Simulation summary

Ca4AsSbO (space group I4mm) by hybrid DFT (HSE06) -> minimum optical phonon frequency ω_min at the Γ point (imaginary modes negative) 89.84 cm^-1
Lu2O4 (space group C2/m), vacancy on the oxygen sublattice, on the 4i (0.4, 0, 0.55) site by r²SCAN with HSE06 band edges -> number of unpaired electrons per defect of charge 0 0.00, number of unpaired electrons per defect of charge -1 1, number of unpaired electrons per defect of charge -2 2, number of unpaired electrons per defect of charge -3 1, number of unpaired electrons per defect of charge -4 0.00
Te2Se (space group P63mc) by HSE06 + spin-orbit coupling -> undoped Seebeck coefficient α at 300 K (scattering rate ∝ DOS) -669 μV/K, undoped Seebeck coefficient α at 600 K (scattering rate ∝ DOS) -327 μV/K, undoped Seebeck coefficient α at 900 K (scattering rate ∝ DOS) -210 μV/K
In3Co2Ca (space group Cmcm) by DFT (r2SCAN) -> N(E_F) 0.39 per eV per atom
InZn2Co (space group Cmmm) by DFT (r2SCAN) -> largest atom-resolved magnetic moment 1.33 μB, magnetisation μ_0M 0.17 T, abs(P(E_F)) 95 %, energy gain of the FM state over the most stable alternative spin configuration 11 meV per magnetic atom
MgSc2Co (space group P4/mmm) by revTPSS (remark: doubtful: the cell isn't fully relaxed) -> average DOS within approximately ±0.2 eV of the Fermi level 0.584 states/eV per atom, avg. Fermi velocity v_F 3.695 10⁵ m/s, spin polarization P close to the Fermi level 25.32 %, largest on-site spin moment 0.930 μB
1L-PtS2/1L-MoSSe by r²SCAN+rVV10 -> adhesion energy 16.3 meV/Å^2, interlayer distance d 3.43 Å, interface dipole 0.0982 eV
CdCuSi3Sb5 (space group P1), temperature: 300 by Boltzmann equation in r²SCAN+rVV10 -> mean phonon thermal conductivity κ_ph at 300 K calculated using r2SCAN with van der Waals corrections 8.2 W/(m K), lowest principal lattice thermal conductivity at 300 K from the phonon Boltzmann equation with r2SCAN force constants 7.89 W/(m K), highest-to-lowest directional ratio of lattice thermal conductivity κ_l at 300 K obtained by solving the BTE with r2SCAN force constants 1.09, mean phonon Γ/ω at 300 K (r2SCAN BTE) 0.86 %, fractional contribution of intermode tunnelling to κ_ph at T = 300 K from the phonon Boltzmann equation in r2SCAN 0.71 %
NaH3Se2O6 (space group P21/c) by DFT (r2SCAN) -> first-neighbor distance r(H–O) 1.02 Å, first-neighbor distance r(Se–O) 1.66 Å, first-neighbor distance r(Na–O) 2.38 Å
Ni3Co5Pt2 (space group P3m1) by DFT (PBEsol) -> lattice parameter a 2.576 Å, lattice parameter c 20.24 Å, density ρ 12.29 g/cm3, ⟨d_NN⟩ 2.450 Å, shortest center-to-vertex distance in the Pt coordination polyhedron 2.576 Å, distance from platinum to the furthest atom in its first coordination sphere 2.661 Å
ScAl3N4 (space group Cm), interstitial Al, in the growth that favours it most by r²SCAN with HSE06 band edges -> E_f(q = 0, E_F = E_VBM) 6.44 eV
ordered GaP0.2As0.4Sb0.4 (space group I-4m2) by hybrid DFT (HSE06) -> calculated band-gap energy 0.8 eV
ordered Sr0.25Ca0.75ZnO2 (space group Pm) by DFT (PBEsol) -> average volume per atom 12 Å^3/atom
AlAgLi4 (space group Immm) by DFT (r2SCAN) -> N(E_F) 0.28 per eV per atom
Al3TiHf4 (space group Fmmm), biaxially strained by +4.5% in the (001) plane by hybrid DFT (HSE06) -> calculated band-gap energy 0.0 eV
RhNi3Sc2 (space group R-3m) by DFT (r2SCAN) -> ε_2^inter(3 eV) 12, ε_2^inter(5 eV) 8.1